Simulation summary

## Co2Zr in P63/mmc
r2SCAN results
total magnetic moment per atom: 0.77 μB per atom

## MgLa4Te7 in Cm
r2SCAN+rVV10 results
density of states effective mass for electrons: 0.71 m_e
effective DOS Nc (T = 300 K): 1.5e+19 cm⁻³
spacing of the two lowest CBs: 0.28 eV
hole effective mass mp*: 0.58 m_e
density of states effective mass of holes: 0.74 m_e
effective valence band density of states (300 K): 1.6e+19 cm⁻³

## rock salt manganese(II) oxide in Fm-3m
r2SCAN+U results
average electron effective mass: 0.32 m_e

## CoCu3S4 in I-42m
r2SCAN results
remark: metallic, and in good metals electrons carry most of the heat
bulk/shear modulus ratio: 4.01
longitudinal sound velocity: 5.05 km/s
shear sound velocity: 2.18 km/s
Debye-averaged speed of sound: 2.47 km/s
ΘD: 285 K
glass limit of κ_lat: 0.79 W m⁻¹ K⁻¹

## SnMnCs2Te4 in Fddd
r2SCAN+rVV10 results
max. atomic-sphere spin moment ms: 4.37 μB

## ZrHfS6 in Pm
HSE06 results
computed VBM–CBM gap: 1.92 eV

## Ga2Ir2Ca3 in Pbcm
r2SCAN results
D_calc: 6.95 g/cm3
energy relative to competing phases: -13 meV/atom
cohesive energy: 4.39 eV atom⁻¹
density of states at the Fermi energy: 0.38 per eV per atom

## ScCu6Si2 in P4/mmm
r2SCAN results
reflectivity (450 nm): 50 %
reflectivity (550 nm): 46 %
reflectivity (633 nm): 61 %
reflectivity (650 nm): 62 %